First-principles data

| Formula | Space group | Case | Method | Calculated bandgap [eV] |
|---|---|---|---|---|
| NbFe5Al4 | P4/mmm | - | r2SCAN | 0.00 |
| Ba10(O2)(PO4)6 | P-1 | - | HSE06 | 4.53 |
| CsRb3TeHI | Imm2 | +3% shear strain between [100] and [010] | HSE06 | 2.85 |
| Co2Al2Ge | P-3m1 | - | TPSS | 0.00 |
| Ba2SrBN3 | P4/mmm | - | HSE06 | 1.81 |
| CoRuIr | Imm2 | - | HSE06 | 0.00 |
| CsCuPdSe5 | P21/m | - | HSE06 | 1.74 |
| Rb2La2US6 | C2/m | - | HSE06 | 2.73 |
| SrCuMnGe2 | I-4m2 | +3% uniaxial strain along [001], other dimensions held | PBEsol+DMFT | 0.00 |
| Hf5Pt3 | P-4m2 | - | LAK | 0.00 |
| Na6GaAs3 | P-1 | - | HSE06 | 1.33 |
| Ag2ZnIn2S5 | Cm | - | HSE06 | 1.24 |